r²SCAN with spin–orbit coupling gives AgNb(PO4)2 [C2/m] (remark: The holes are so heavy that they may hop rather than move in bands, which the calculation assumes) a undoped conductivity over relaxation time (900 K) of 0.00016 ×10¹⁸ per Ω m s.